First-principles data

Ra3MgTaNbO9 (P3m1) / r2SCAN / magnitude of the Ta quadrupole coupling constant: 205 MHz / position of the highest-frequency peak in the tantalum NQR spectrum: 43.8 MHz / niobium electric field gradient (V$_{zz}$): 1.05 ×10²¹ V/m² / asymmetry parameter η of the Nb EFG tensor: 0.00 / magnitude of the Nb quadrupole coupling constant: 8.12 MHz / position of the highest-frequency peak in the niobium NQR spectrum: 1.35 MHz
SrY5Zn6 (Cmmm) / r2SCAN / unscreened intraband plasma energy: 3.57 eV / smallest principal Drude plasma energy ħω_p: 3.04 eV / lowest bulk plasmon energy: 12.44 eV / fraction of incident sunlight absorbed by an opaque specimen: 46 % / light transmittance τ$_v$ of a 10 nm layer: 28 % / bandwidth of hyperbolic dispersion: 0.00 eV
Ti$_5$SiB$_2$ (I4/mcm) / r2SCAN / average Bader charge of Ti: 1.18 e / average Bader charge of Si: -2.31 e / average Bader charge of B: -1.80 e
LaCo (Cmcm) / r2SCAN / largest site-resolved magnetic moment: 1.55 μ_B / magnetic polarization J: 0.00 T / absolute DOS spin polarization at E$_F$: 0.00 % / energetic preference for ferromagnetism over the lowest-lying alternative ordering: -61.8 meV per magnetic atom